Calculated properties

MS1 run on intermetallic MgLa3Ru in Pm-3m finished: cell volume V (Z = 1) = 167.8 Å³
rev-vdW-DF2 run on cesium yttrium cadmium selenide (CsYCdSe3) in Cmcm finished: cell volume V = 745.7 Å³, number of atoms in the cell = 24
PET-OMAD-S (machine-learned potential) run on Cs3KF4 in Pm-3m finished: cell volume V (8 atoms) = 198.5 Å³, volume per atom = 24.81 Å³
GGA-PBEsol run on AlN in P-6m2 finished: cell volume V = 17.66 Å³, number of formula units Z = 1
PET-OMat-S (machine-learned potential) run on magnesium tin nitride (MgSnN2) in I-42d finished: cell volume V (Z = 4) = 230.0 Å³
PET-OMAD-S (machine-learned potential) run on intermetallic Ti2TaMo3 in Cmmm finished: cell volume V = 187.9 Å³, number of formula units Z = 2, volume per atom = 15.66 Å³
TM run on intermetallic Cr7Sn in Pm-3 finished: cell volume V (Z = 1) = 99.91 Å³
r²SCAN+rVV10 run on gold scandium fluoride (Au2Sc3F15) in P-1 finished: cell volume V = 713.2 Å³, number of formula units Z = 2